DFT results

Q: What does HSE06 give for InPt<sub>4</sub>Ce (space group F-43m)?
A: The unit cell volume is 435.9 Å³ and the number of formula units Z is 4.

Task: estimate the MEAM (force field) result for Co3Al4 (space group R3m) (remark: doubtful: it relaxed to a cell whose proportions differ from the given one's by over 8%).
Answer: cell volume V (hexagonal axes, 21 atoms) 285.6 Å³ and volume per atom 13.60 Å³

Task: estimate the r²SCAN result for potassium trifluorostannate(II) (space group P2<sub>1</sub>3).
Answer: unit-cell volume 428.6 Å³, number of formula units Z 4 and volume per atom 21.43 Å³

Task: estimate the GGA-PBE result for wurtzite aluminum arsenide.
Answer: conventional cell volume 94.16 Å³, number of formula units Z 2 and volume per atom 23.54 Å³

Q: What does GGA-PBEsol give for SnCuSb<sub>2</sub> (space group I-42d)?
A: The volume of the unit cell is 464.2 Å³, the number of atoms in the cell is 16 and the volume per atom is 29.01 Å³.

Q: What does r²SCAN+SOC give for LiY<sub>3</sub>La<sub>2</sub>S<sub>8</sub> (space group P1)?
A: The cell volume V (Z = 1) is 306.8 Å³.

Task: estimate the PBE+D3(BJ) result for SnPbCa<sub>2</sub>F<sub>8</sub> (space group P4mm).
Answer: cell volume V 185.2 Å³, number of formula units Z 1 and volume per atom 15.43 Å³

Task: estimate the r²SCAN+rVV10 result for GaSnHgF<sub>6</sub> (space group P3).
Answer: unit cell volume 125.7 Å³ and number of atoms in the cell 9

Task: estimate the PET-MAD-S 1.6 (machine-learned potential) result for AlZr<sub>2</sub>C MAX phase (space group P6<sub>3</sub>/mmc).
Answer: cell volume (Z = 2) 139.0 Å³

Task: estimate the r²SCAN result for HfAl<sub>2</sub>SrO<sub>6</sub> (space group P-6m2).
Answer: conventional cell volume 131.3 Å³ and number of formula units Z 1

Task: estimate the r²SCAN result for SnCdCuAgSe<sub>4</sub> (space group I-4).
Answer: cell volume V 419.0 Å³ and number of atoms in the cell 16

Task: estimate the r²SCAN result for barium pyroborate (space group P-1).
Answer: unit-cell volume (Z = 2) 283.7 Å³

Task: estimate the r²SCAN result for ordered W<sub>0.5</sub>Mo<sub>2.5</sub>Pt (space group P-4m2).
Answer: unit cell volume (8 atoms) 124.1 Å³

Q: What does GGA-PBEsol give for Zn<sub>2</sub>Mg<sub>3</sub>Sr<sub>4</sub> (space group C2/m)?
A: The unit cell volume is 577.3 Å³, the number of atoms in the cell is 18 and the volume per atom is 32.07 Å³.

Q: What does GGA-PBE give for NbCuNa<sub>2</sub>O<sub>4</sub> (space group P-6m2)?
A: The unit-cell volume (8 atoms) is 110.8 Å³.

Q: What does rVV10 give for WNbS<sub>4</sub> (space group P2/m)?
A: The cell volume is 116.7 Å³, the number of formula units Z is 1 and the volume per atom is 19.44 Å³.

Task: estimate the PBEsol+D3(BJ) result for CsRb3Te2 (space group P-4m2).
Answer: volume of the unit cell (6 atoms) 291.5 Å³ and volume per atom 48.58 Å³

Task: estimate the GFN1-xTB (tight binding) result for indium nitride.
Answer: cell volume (Z = 2) 69.66 Å³ and volume per atom 17.41 Å³

Q: What does r²SCAN+rVV10 give for dolomite-type barium titanium borate?
A: The unit cell volume (hexagonal axes) is 355.5 Å³, the number of formula units Z is 3 and the volume per atom is 11.85 Å³.

Q: What does GGA-PBEsol give for CdSnGeZnS<sub>4</sub> (space group Pm)?
A: The cell volume is 178.7 Å³ and the number of atoms in the cell is 8.

Q: What does r²SCAN give for MgAu2Ga3 (space group Immm)?
A: The cell volume is 436.3 Å³, the number of formula units Z is 4 and the volume per atom is 18.18 Å³.

Q: What does r²SCAN+U give for CaCo<sub>3</sub>O<sub>13</sub>P<sub>3</sub> (space group P2<sub>1</sub>/m)?
A: The cell volume (Z = 2) is 466.4 Å³.

Task: estimate the rev-vdW-DF2 result for WC-type niobium nitride (space group P-6m2).
Answer: unit-cell volume 21.99 Å³, number of formula units Z 1 and volume per atom 10.99 Å³

Q: What does GGA-PBEsol give for ScAuAl (space group P-62c)?
A: The volume of the conventional unit cell is 326.0 Å³ and the number of formula units Z is 6.